Computed values

InSbSi2Se6 (R3) by rev-vdW-DF2 → unit cell volume (hexagonal axes) 771.6 Å³, number of formula units Z 3
Li3MgSn4 (Im-3m) by DFT (r2SCAN) → unit cell volume (16 atoms) 340.8 Å³
ZrSiO4 (I41/amd) by r2SCAN-L → unit cell volume (24 atoms) 263.6 Å³
Fe3Si (Fm-3m) by r2SCAN0 → unit cell volume (Z = 4) 198.2 Å³
Ag2FBr (P4/mmm) by DFT (PBEsol) → unit cell volume (4 atoms) 75.84 Å³, volume per atom 18.96 Å³
Ga6P5Sb (P3m1) by TPSS → unit cell volume (Z = 1) 263.4 Å³
Ga3Al2N2P3 (I-4m2) by DFT (PBEsol) → unit cell volume 319.6 Å³, number of formula units Z 2, volume per atom 15.98 Å³
NiCu (Cmmm) by DFT (PBEsol) → unit cell volume 43.29 Å³, number of formula units Z 2
AgTlVF6 (F-43m) by DFT-LDA → unit cell volume (36 atoms) 580.7 Å³
ordered Zr0.5Hf0.5O2 (Cmmm) by PET-OMAD-S (machine-learned potential) → unit cell volume (12 atoms) 150.5 Å³
ZrRuGa2 (P2_1/m) by DFT (r2SCAN) → unit cell volume 131.8 Å³, number of atoms in the cell 8, volume per atom 16.48 Å³
SbS3 (Cmcm) by r2SCAN+D3(BJ) → unit cell volume (16 atoms) 348.6 Å³
Fe3O5 (C2/c) by r2SCAN+U → unit cell volume 329.3 Å³, number of atoms in the cell 32
ordered Ge0.6Sn0.4Se (I4/mmm) by PET-OMat-S (machine-learned potential) → unit cell volume 506.2 Å³, number of atoms in the cell 20, volume per atom 25.31 Å³
CaPbP2 (I-42d) by DFT (PBEsol) (remark: doubtful: it relaxed to a cell whose proportions differ from the given one's by over 8%) → unit cell volume (Z = 4) 445.6 Å³
Rb6PoO6 (R-3) by DFT (r2SCAN) → unit cell volume (hexagonal axes) 833.8 Å³, number of atoms in the cell 39
In2TeSe (P4mm) by DFT-LDA → unit cell volume 105.8 Å³, number of formula units Z 1, volume per atom 26.45 Å³
Li2ClF (P4/mmm) by DFT (PBE) → unit cell volume 52.80 Å³, number of atoms in the cell 4
CdZnSn2O6 (R3) by DFT (PBEsol) → unit cell volume (hexagonal axes) 366.1 Å³, number of atoms in the cell 30
LuIn4 (P2_1/m) by DFT (PBEsol) → unit cell volume (Z = 2) 236.8 Å³, volume per atom 23.68 Å³
ordered As2Te1.5S1.5 (Cm) by r2SCAN+rVV10 → unit cell volume (20 atoms) 512.6 Å³
CaInO2Br (C2/m) by MACE-MPA-0 (machine-learned potential) → unit cell volume 393.3 Å³, number of formula units Z 4
MgGeTeO6 (P312) by hybrid DFT (HSE06) → unit cell volume (Z = 1) 97.29 Å³
CsNbO3 (Pm-3m) by vdW-DF-cx → unit cell volume (Z = 1) 69.57 Å³, volume per atom 13.91 Å³